DFT results

crystal & symmetry & theory & result \\
\hline
orthorhombic AsAuY2 & Cmcm, orthorhombic & DFT (r2SCAN) & normalized first moment of the occupied As 4p projected density of states about EF -2.68 eV \\
tetragonal AsGe4Th5 & I4/m, tetragonal & DFT (r2SCAN) & normalized first moment of the occupied Ge 4p projected density of states about EF -1.71 eV; number of 4s electrons per arsenic atom in filled states 1.5; normalized first moment of the occupied As 4s projected density of states about EF -10.75 eV; number of 4p electrons per arsenic atom in filled states 3.7; normalized first moment of the occupied As 4p projected density of states about EF -2.86 eV \\